We ran PET-OMat-S (machine-learned potential) on TiPt5P (P4/mmm) (remark: without LO-TO splitting) and found that its highest Γ-point phonon frequency is 325 cm⁻¹. When rubidium potassium rhenium oxide (RbK2ReO4) (I-4) (ε_biax = +0.8% in the (001) plane) is calculated with SevenNet-0 (machine-learned potential) (remark: without LO-TO splitting), the highest Γ-point phonon frequency is 752 cm⁻¹. We ran LDA on intermetallic TiIn3 (I4/mmm) (remark: without LO-TO splitting) and found that its highest Γ-point phonon frequency is 200 cm⁻¹. When lead silicide (Pb4Si3) (R3m) is calculated with SevenNet-0 (machine-learned potential) (remark: without LO-TO splitting), the highest Γ-point phonon frequency is 421 cm⁻¹. When cesium sodium mercury antimonide (Cs2Na2HgSb2) (R-3m) is calculated with PET-OMat-S+D3(BJ) (machine-learned potential) (remark: without LO-TO splitting), the highest Γ-point phonon frequency is 192 cm⁻¹. We ran PBEsol on Au3InSb2 (I4/mmm) (+5.4% shear strain between [100] and [001]) (remark: without LO-TO splitting) and found that its highest Γ-point phonon frequency is 145 cm⁻¹. We ran HSE06 on Hf5Zn (P-62m) (remark: without LO-TO splitting) and found that its highest Γ-point phonon frequency is 157 cm⁻¹. When Sc2In2N (R-3m) is calculated with PBEsol (remark: without LO-TO splitting), the highest Γ-point phonon frequency is 486 cm⁻¹.